First-principles data

formula & symmetry & theory & result \\
\hline
Ga2AsPO6 & R3m & DFT (r2SCAN) & volume of the unit cell (hexagonal axes, 30 atoms) 373.8 Å³ \\
LaAuO$_{2}$ & Pnnm & hybrid DFT (HSE06) & unit cell volume (Z = 2) 137.0 Å³; volume per atom 17.12 Å³ \\
NiSn & P6$_{3}$/mmc & DFT-PBEsol & unit cell volume 67.04 Å³; number of atoms in the cell 4 \\
Hf$_{2}$TiTe$_{3}$H$_{6}$ & Cm & MS-PBEl & unit-cell volume 315.9 Å³; number of formula units Z 2 \\
AlBNAs & Pmm2 & DFT-PBEsol & conventional cell volume (Z = 1) 48.52 Å³ \\
W$_{2}$SeO$_{9}$ & P4/mmm & DFT-PBE & volume of the unit cell (12 atoms) 164.5 Å³ \\
MgTi$_{2}$C & R$\bar{3}$m & hybrid DFT (HSE06) & volume of the unit cell (hexagonal axes) 181.7 Å³; number of formula units Z 3; volume per atom 15.14 Å³ \\
LaIr$_{4}$Zn$_{8}$ & I4/mmm & DFT (r2SCAN) & cell volume V 411.6 Å³; number of atoms in the cell 26 \\
CsKAuBi & Ama2 & DFT-PBEsol & volume of the conventional unit cell 620.2 Å³; number of atoms in the cell 16 \\
orthorhombic cesium lead tribromide & Pnma & BEEF-vdW & cell volume (20 atoms) 834.3 Å³ \\
LaPtBiO6 & P312 & MACE-MPA-0 (machine-learned potential) & unit cell volume (Z = 1) 135.0 Å³ \\
Li$_{2}$AgAuTiS$_{4}$ & I222 & DFT (r2SCAN) & cell volume (18 atoms) 374.7 Å³ \\
orthorhombic barium hydride & - & PW91 & unit cell volume (Z = 4) 223.1 Å³; volume per atom 18.59 Å³ \\
MoRu$_{2}$Cu & P4/mmm & DFT (r2SCAN) & cell volume V 54.63 Å³; number of atoms in the cell 4 \\
rock-salt indium monoselenide & - & PET-MAD-S 1.6 (machine-learned potential) & unit-cell volume 201.9 Å³; number of formula units Z 4 \\
cubic ruthenium ditelluride & - & DFT-PBEsol & unit cell volume (12 atoms) 259.3 Å³ \\
ZrNiSi & P6$_{3}$mc & SOGGA & volume of the conventional unit cell 88.87 Å³; number of formula units Z 2 \\
Pt$_{3}$Al & Pm$\bar{3}$m & DFT (r2SCAN) & cell volume V (4 atoms) 58.84 Å³ \\
sodium germanate (Na$_{2}$GeO$_{3}$) & Cmc2$_{1}$ & MACE-MPA-0 (machine-learned potential) & cell volume V 347.4 Å³; number of atoms in the cell 24 \\
AuBO$_{3}$ & P2$_{1}$/m & r2SCAN+rVV10 & unit-cell volume 117.6 Å³; number of formula units Z 2 \\
Sc$_{2}$InN$_{3}$ & P2/m & DFT-PBEsol & unit cell volume (Z = 2) 140.1 Å³ \\
Ba7HfSn6O21 & R-3m & hybrid DFT (HSE06) & cell volume (hexagonal axes) 1478 Å³; number of atoms in the cell 105 \\
NaLi$_{3}$Cu$_{2}$As$_{2}$ & Pm & DFT-PBEsol & conventional cell volume 135.8 Å³; number of formula units Z 1 \\
ZnBeScAlO$_{5}$ & Pbam & DFT (r2SCAN) & unit-cell volume 352.4 Å³; number of formula units Z 4 \\
boron antimonide (BSb) & F$\bar{4}$3m & DFT (LDA) & unit-cell volume (Z = 4) 139.6 Å³; volume per atom 17.45 Å³ \\
Sc$_{2}$Pb$_{3}$Ge & Pm & DFT (r2SCAN) & unit-cell volume (Z = 1) 144.6 Å³ \\
TlBaI$_{3}$ & R$\bar{3}$ & HSEsol & conventional cell volume (hexagonal axes, Z = 6) 1498 Å³ \\
AgZnInSe3 & Cm & DFT (r2SCAN) & unit cell volume (12 atoms) 314.0 Å³ \\
Cd$_{3}$AlGa$_{2}$As$_{3}$Se$_{3}$ & Cm & hybrid DFT (HSE06) & volume of the conventional unit cell (24 atoms) 613.9 Å³ \\
Hf$_{5}$CuSn$_{3}$ & P6$_{3}$/mcm & DFT (r2SCAN) & cell volume 365.6 Å³; number of formula units Z 2; volume per atom 20.31 Å³ \\
TiAlSi & Pm & DFT-PBEsol & cell volume 88.56 Å³; number of formula units Z 2 \\
Zr$_{5}$Sn$_{4}$ & P6$_{3}$/mcm & DFT (r2SCAN) & conventional cell volume 401.9 Å³; number of formula units Z 2 \\